| compound | space group | functional | result |
|---|---|---|---|
| TaSn2 | Fddd, #70 | DFT-r2SCAN | cell volume V (48 atoms) 1073 Å³; volume per atom 22.36 Å³ |
| Sc6Sn5 | Ibam, #72 | DFT-r2SCAN | cell volume V 1028 Å³; number of atoms in the cell 44; volume per atom 23.37 Å³ |
| ilmenite zinc metastannate | - | rigid-ion Morse (force field) | cell volume V (hexagonal axes, 30 atoms) 336.6 Å³; volume per atom 11.22 Å³ |
| Co4RhNi | P-6m2, #187 | PET-OMat-S (machine-learned potential) | cell volume V 69.05 Å³; number of formula units Z 1 |
| AgGaSe2O8 | C2/m | HSE12s | cell volume V (Z = 2) 335.7 Å³; volume per atom 13.99 Å³ |
| Ba2Mg3Si4 | C2/m, #12 | DFT-r2SCAN | cell volume V (Z = 4) 874.1 Å³ |
| BaPH | R3m | PET-MAD-S 1.6 (machine-learned potential) | cell volume V (hexagonal axes) 220.2 Å³; number of formula units Z 3 |
| Zn6In2N | Fm-3m, #225 | SOGGA | cell volume V (Z = 4) 549.3 Å³; volume per atom 15.26 Å³ |
| Ti4MoWAl6 | C2/m, #12 | r2SCAN+D3(BJ)-ATM | cell volume V 370.2 Å³; number of formula units Z 2 |
| Ti4SnSb | I4mm, #107 | DFT-r2SCAN | cell volume V (Z = 2) 228.5 Å³ |
| ZnCdAl4O8 | Amm2, #38 | SevenNet-0 (machine-learned potential) | cell volume V (28 atoms) 262.6 Å³; volume per atom 9.379 Å³ |
| rutile (titanium dioxide) | - | DFT-PBEsol | cell volume V 62.11 Å³; number of atoms in the cell 6 |
| WMo2Ni | R-3m, #166 | DFT-r2SCAN | cell volume V (hexagonal axes, 12 atoms) 176.7 Å³; volume per atom 14.73 Å³ |
| CsLuCdTe3 | Cmcm, #63 | optB88-vdW | cell volume V (Z = 4) 894.4 Å³; volume per atom 37.27 Å³ |
| CaGe4O9 | C2, #5 | DFT-r2SCAN | cell volume V (Z = 2) 339.4 Å³; volume per atom 12.12 Å³ |
| monoclinic strontium carbide | - | PET-OMat-S (machine-learned potential) | cell volume V (Z = 4) 233.7 Å³ |
| Ag12Al5In | P-62m, #189 | MACE-MPA-0 (machine-learned potential) | cell volume V (Z = 1) 312.3 Å³ |
| SnIBr2 | C2/m, #12 | r2SCAN+D3(BJ) | cell volume V 686.6 Å³; number of atoms in the cell 16 |
| LaAg2In | Fm-3m | SCAN | cell volume V 369.1 Å³; number of atoms in the cell 16 |
| ZrAgAu4 | F-43m, #216 | EAM (force field) | cell volume V 449.8 Å³; number of atoms in the cell 24 |
| Bi7SbS12 | Pm, #6 | rev-vdW-DF2 | cell volume V 497.5 Å³; number of formula units Z 1; volume per atom 24.88 Å³ |
| La2Ga3Ge | Pmm2 | SOGGA11 | cell volume V (6 atoms) 145.6 Å³; volume per atom 24.27 Å³ |
| ScTe2 | P-3m1, #164 | r2SCAN+rVV10 | cell volume V (3 atoms) 90.63 Å³ |
| Hf2Ti2CN3 | R3m, #160 | DFT-r2SCAN | cell volume V (hexagonal axes, 24 atoms) 258.6 Å³ |
| TiZrZn2 | Fm-3m, #225 | DFT-HSE06 | cell volume V 271.4 Å³; number of formula units Z 4 |
| lithium tetrafluoronickelate(II) | I4/mmm, #139 | DFT-r2SCAN | cell volume V (Z = 2) 135.7 Å³ |
| WBO4 | I41/amd | DFT-r2SCAN | cell volume V (24 atoms) 212.4 Å³; volume per atom 8.850 Å³ |
| Al7P5Sb2 | R3m | SevenNet-0 (machine-learned potential) | cell volume V (hexagonal axes, 42 atoms) 961.4 Å³ |
| RbCaNpBr6 | P-31c, #163 | r2SCAN+rVV10 | cell volume V 689.9 Å³; number of atoms in the cell 18; volume per atom 38.33 Å³ |
| ordered PtIn1.5Ga0.5 | P42/mcm, #132 | r2SCAN+rVV10 | cell volume V (12 atoms) 246.0 Å³ |
| Mo4PtB4 | P-4m2, #115 | DFT-PBE | cell volume V (Z = 1) 99.36 Å³ |
| AlGaB3N2P3 | Cm, #8 | MACE-MPA-0 (machine-learned potential) | cell volume V (Z = 2) 252.8 Å³ |